| compound | symmetry | theory | remark | result | lab value |
|---|---|---|---|---|---|
| tetragonal In₃Te₂Se | I4/mmm | r2SCAN+rVV10 | - | ρ_calc 6.68 g/cc; decomposition energy (negative if stable) 76 meV per atom; crystal binding energy relative to isolated atoms 3.04 eV atom⁻¹; DOS(E_F) 0.47 per eV per atom | - |
| amorphous Si₃₈As₂₉Se₃₃ | - | r2SCAN+rVV10 | a learned potential made the glass | volumetric mass density 3.579 g/cc; Young's modulus 28.831 GPa; average number of nearest neighbors per atom 3.037; average nearest-neighbor bond length 2.362 Å; energy of formation -0.137 eV atom⁻¹ | - |
| tetragonal SrSbSe₂F | P4/nmm | r2SCAN+rVV10 | - | ρ_calc 5.38 g/cc; decomposition energy (negative if stable) -2 meV per atom; crystal binding energy relative to isolated atoms 4.12 eV atom⁻¹ | - |
| rhombohedral WTe₂F | R3̄m | DFT (PBEsol) | - | ρ_calc 8.528 g/cc; mean NN distance 2.450 Å; cell length a 3.506 Å; c lattice constant 25.14 Å; mean W-site bond distance (CN = 6) 2.731 Å | - |
| monoclinic HfPd₅Mg₆Br₃₆ | C2 | DFT (r2SCAN) | - | ρ_calc 4.32 g/cc; decomposition energy (negative if stable) 2 meV per atom; crystal binding energy relative to isolated atoms 2.75 eV atom⁻¹ | - |
| rhombohedral Fe₃Mn₄MgLa₇O₂₄ | R3 | hybrid DFT (HSE06) | - | ρ_calc 6.44 g/cc; decomposition energy (negative if stable) 15 meV per atom | - |
| orthorhombic ordered HgS₀.₄Se₀.₆ | Imm2 | DFT (r2SCAN) | - | ρ_calc 7.710 g/cc; mean NN distance 2.592 Å; cell length a 4.298 Å; unit-cell edge length b 21.51 Å; c lattice constant 6.077 Å; mean Hg-site bond distance (CN = 4) 2.634 Å | - |
| trigonal Cr₂PtSe₆ | P3̄1m | r2SCAN+rVV10 | - | ρ_calc 6.89 g/cc; decomposition energy (negative if stable) 48 meV per atom; crystal binding energy relative to isolated atoms 3.86 eV atom⁻¹; DOS(E_F) 0.43 per eV per atom | - |
| amorphous Si₀.₇₅Sr₀.₂₅O₀.₄₃₃N₀.₈₇₈ | - | r2SCAN+rVV10 | a learned potential made the glass | density d 3.37 g/cc | - |
| KBaScMoO6 | P63mc | DFT (r2SCAN) | - | ρ_calc 4.75 g/cc; decomposition energy (negative if stable) 109 meV per atom; crystal binding energy relative to isolated atoms 5.76 eV atom⁻¹ | - |
| tetragonal TiNaK₂OF₅ | I4mm | DFT (r2SCAN) | - | ρ_calc 3.01 g/cc; decomposition energy (negative if stable) -4 meV per atom; crystal binding energy relative to isolated atoms 4.78 eV atom⁻¹ | - |
| Na2ZnSn3 | Pmc21 | DFT (r2SCAN) | - | ρ_calc 5.21 g/cc; decomposition energy (negative if stable) -2 meV per atom; crystal binding energy relative to isolated atoms 2.42 eV atom⁻¹; DOS(E_F) 0.14 per eV per atom | - |
| tetragonal NbLaO₄ | I4₁/a | DFT (r2SCAN) | - | ρ_calc 5.782 g/cc; mean NN distance 1.973 Å; cell length a 5.406 Å; c lattice constant 11.62 Å; mean Nb-site bond distance (CN = 4) 1.867 Å | NbLaO4 (monoclinic, C2/c): density = 5.906 g/cm³ (powder, X-ray density, XRD unit cell) |
| rhombohedral As₂Te₂Se | R3̄m | rev-vdW-DF2 | - | ρ_calc 6.03 g/cc; decomposition energy (negative if stable) -15 meV per atom | - |
| cubic Mg₁₆CeSi₇O₃₂ | P4̄3m | r2SCAN0 | - | ρ_calc 3.84 g/cc; decomposition energy (negative if stable) 70 meV per atom | - |
| tetragonal HfYSb | P4/nmm | DFT (r2SCAN) | - | ρ_calc 8.61 g/cc; crystal binding energy relative to isolated atoms 5.19 eV atom⁻¹; DOS(E_F) 0.789 per eV per atom | - |